DFT results

At the r2SCAN+U level, tetragonal MgMnVF6 in P42nm shows a volume of 12.2 Å³/atom.